PBEsol+DMFT run on MnNi5P (P4/mmm), Pt substituting for Ni (11-fold site), 1 in 20 finished: highest long-lived on-site d-electron moment in the paramagnetic (PM) phase = 3.682 μB, maximum equal-time d-shell moment = 3.817 μB
PBEsol+DMFT run on CoPtNi3 (I4mm) finished: highest long-lived on-site d-electron moment in the paramagnetic (PM) phase = 1.369 μB, maximum equal-time d-shell moment = 1.799 μB, mass enhancement factor = 2.712
PBEsol+DMFT run on MoP2 (C2/m) finished: highest long-lived on-site d-electron moment in the paramagnetic (PM) phase = 0.062 μB, maximum equal-time d-shell moment = 1.712 μB, mass enhancement factor = 1.061
PBEsol+DMFT run on Pd6NiBi (P4/mmm) finished: highest long-lived on-site d-electron moment in the paramagnetic (PM) phase = 0.798 μB, maximum equal-time d-shell moment = 1.051 μB
PBEsol+DMFT run on CoIn2 (I4/mcm), (101)-oriented surface, d_slab = 4.2 Å finished: highest long-lived on-site d-electron moment in the paramagnetic (PM) phase = 0.295 μB, maximum equal-time d-shell moment = 1.457 μB
PBEsol+DMFT run on Y2CoNiB2N2 (P-4m2) finished: highest long-lived on-site d-electron moment in the paramagnetic (PM) phase = 0.090 μB, maximum equal-time d-shell moment = 1.420 μB
PBEsol+DMFT run on TaTiCo6 (Pmm2) finished: highest long-lived on-site d-electron moment in the paramagnetic (PM) phase = 0.556 μB, maximum equal-time d-shell moment = 1.612 μB, mass enhancement factor = 1.811
PBEsol+DMFT run on Co4Pd4PtNi4 (I4/m) finished: highest long-lived on-site d-electron moment in the paramagnetic (PM) phase = 1.636 μB, maximum equal-time d-shell moment = 1.891 μB
PBEsol+DMFT run on Mo4CoGaSe2S6 (R3m) finished: highest long-lived on-site d-electron moment in the paramagnetic (PM) phase = 1.518 μB, maximum equal-time d-shell moment = 1.819 μB
PBEsol+DMFT run on Heusler TaCo2Ga, (110)-oriented surface, d_slab = 4.2 Å finished: highest long-lived on-site d-electron moment in the paramagnetic (PM) phase = 0.170 μB, maximum equal-time d-shell moment = 1.448 μB, mass enhancement factor = 1.247
PBEsol+DMFT run on Ru2CdAl3 (Cmmm) finished: highest long-lived on-site d-electron moment in the paramagnetic (PM) phase = 0.070 μB, maximum equal-time d-shell moment = 1.377 μB, mass enhancement factor = 1.115
PBEsol+DMFT run on Pd5Ni4 (Immm) finished: highest long-lived on-site d-electron moment in the paramagnetic (PM) phase = 0.719 μB, maximum equal-time d-shell moment = 1.058 μB
PBEsol+DMFT run on Mg4Co2Zn3Cd3 (R-3m), 2 + 2 superlattice finished: highest long-lived on-site d-electron moment in the paramagnetic (PM) phase = 0.540 μB, maximum equal-time d-shell moment = 1.405 μB, mass enhancement factor = 1.498
PBEsol+DMFT run on half-Heusler ScPdSb (F-43m) finished: highest long-lived on-site d-electron moment in the paramagnetic (PM) phase = 0.007 μB, maximum equal-time d-shell moment = 0.733 μB
PBEsol+DMFT run on LaNiO2 (P4/mmm), +0.8% uniaxial deformation along [001] finished: highest long-lived on-site d-electron moment in the paramagnetic (PM) phase = 0.785 μB, maximum equal-time d-shell moment = 1.083 μB
PBEsol+DMFT run on YTiH6 (Fm-3m) finished: highest long-lived on-site d-electron moment in the paramagnetic (PM) phase = 1.009 μB, maximum equal-time d-shell moment = 1.495 μB
PBEsol+DMFT run on Y3CoAlS7 (P6_3), V_Y^{0}, supercell size: 24 atoms finished: highest long-lived on-site d-electron moment in the paramagnetic (PM) phase = 0.036 μB, maximum equal-time d-shell moment = 1.246 μB
PBEsol+DMFT run on Hf2Fe7 (C2/m) finished: highest long-lived on-site d-electron moment in the paramagnetic (PM) phase = 1.274 μB, maximum equal-time d-shell moment = 2.133 μB, mass enhancement factor = 2.546
PBEsol+DMFT run on Ca2NiI (P2_1/m) finished: highest long-lived on-site d-electron moment in the paramagnetic (PM) phase = 0.000 μB, maximum equal-time d-shell moment = 0.470 μB, mass enhancement factor = 1.001
PBEsol+DMFT run on WMo2VTe8 (Pmm2) finished: highest long-lived on-site d-electron moment in the paramagnetic (PM) phase = 0.758 μB, maximum equal-time d-shell moment = 2.054 μB
PBEsol+DMFT run on MgCu2O3 (Pmmn), +4.5% [001]/[010] shear strain finished: highest long-lived on-site d-electron moment in the paramagnetic (PM) phase = 0.857 μB, maximum equal-time d-shell moment = 0.937 μB
PBEsol+DMFT run on PdPtSn2S8 (P-1), biaxially strained by +1.2% in the (100) plane finished: highest long-lived on-site d-electron moment in the paramagnetic (PM) phase = 0.018 μB, maximum equal-time d-shell moment = 0.989 μB
PBEsol+DMFT run on Pd4NiCuSn2 (Pmmm), Pt_Pd (site 1 of 3), 25% Pt doping finished: highest long-lived on-site d-electron moment in the paramagnetic (PM) phase = 0.063 μB, maximum equal-time d-shell moment = 0.980 μB
PBEsol+DMFT run on ordered TaW4.5Mo0.5 (P-3m1), biaxially strained by -1.6% in the (11-20) plane finished: highest long-lived on-site d-electron moment in the paramagnetic (PM) phase = 0.056 μB, maximum equal-time d-shell moment = 1.709 μB, mass enhancement factor = 1.006